Computed values

compound & space group & method & remark & computed smallest direct band-gap energy E$_g$,dir [eV] & computed band gap in the presence of spin-orbit coupling [eV] & computed smallest direct gap including spin–orbit coupling (SOC) [eV] \\
\hline
CaDyCuTe$_3$ & P2$_1$/m, #11 & r²SCAN+rVV10 & 4f levels left out & 0.60 & 0.46 & 0.50 \\